Within DFT-r2SCAN, Na4OsN2S in P4/mmm is found to have a cell volume V of 129.6 Å³ and a number of atoms in the cell of 8.
Rb3VCl6 in C2/c was studied in r²SCAN+U+rVV10, where its cell volume (Z = 8) equals 2270 Å³.
GaBN2 in I-42d was studied in DFT-PBE, where its cell volume equals 134.9 Å³ and its number of atoms in the cell equals 16.
BaHfSbP in Cm was studied in SevenNet-l3i5 (machine-learned potential), where its conventional cell volume (24 atoms) equals 686.8 Å³.
Within rVV10, Na2RuBr6 in R-3 is found to have a conventional cell volume (hexagonal axes, Z = 3) of 742.8 Å³.
Within DFT-PBE, In2O3 in R-3 is found to have a volume of the unit cell (hexagonal axes) of 426.7 Å³ and a number of formula units Z of 6.
Within MACE-MPA-0 (machine-learned potential), Cu2SiS3 in Cmc21 is found to have a volume of the conventional unit cell (Z = 4) of 427.5 Å³.
Within SOGGA, Sr3Li2Zn2Sb4 in P-3m1 is found to have a volume of the unit cell (11 atoms) of 292.0 Å³.